Computed values

Crystal, Space group, Theory, Result
rhombohedral calcium mercury zinc sulfide Ca2HgZnS4, R3m, DFT-PBEsol, unit cell volume (hexagonal axes) 621.6 Å³; number of atoms in the cell 24; volume per atom 25.90 Å³
orthorhombic scandium hafnium nitride Sc2HfN3, Immm, DFT-r2SCAN, volume of the conventional unit cell (12 atoms) 136.9 Å³
rhombohedral Zr-Co-Be compound Zr2Co3Be, R-3m, DFT-r2SCAN, "volume of the unit cell (hexagonal axes, 18 atoms) 245.2 Å³; volume per atom 13.62 Å³"
tetragonal Li3Br2I, I4/mmm, DFT-PBEsol, cell volume (12 atoms) 263.8 Å³
Pb2BrCl3, Pmn21, r2SCAN+rVV10, volume of the unit cell 318.5 Å³; number of formula units Z 2; volume per atom 26.54 Å³
tetragonal silver zinc tin sulfide, I-42m, DFT-r2SCAN, unit cell volume (16 atoms) 366.6 Å³
bütschliite K2Ca(CO3)2, -, r2SCAN0, "unit cell volume (hexagonal axes, 33 atoms) 446.8 Å³"
antifluorite Li2Se, Fm-3m, "PET-OMATPES (a learned potential that was trained on r2SCAN), at its own relaxed structure and not DFT's", volume of the unit cell 212.8 Å³; number of formula units Z 4
monoclinic Ba5(BO3)3Br, P21, r2SCAN+rVV10, unit-cell volume 629.3 Å³; number of atoms in the cell 36
Sr2Rh, Fm-3m, DFT-r2SCAN, cell volume V (12 atoms) 386.9 Å³
Be3MgO4, I-42m, PET-OMat-S (machine-learned potential), cell volume V (16 atoms) 130.7 Å³
triclinic barium chromium fluoride Ba2CrF6, P-1, r2SCAN+U, unit-cell volume 139.5 Å³; number of atoms in the cell 9
LiYAs, P4/nmm, DFT-PBE, conventional cell volume 118.7 Å³; number of formula units Z 2
monoclinic W-Mo compound W4Mo, C2/m, DFT-PBEsol, cell volume 156.5 Å³; number of formula units Z 2
monoclinic PtTeS, C2/m, r2SCAN+rVV10, volume of the unit cell 259.4 Å³; number of formula units Z 4
monoclinic CsKSr2STe2, Cm, PET-MAD-S 1.6 (machine-learned potential), volume of the conventional unit cell 560.1 Å³; number of atoms in the cell 14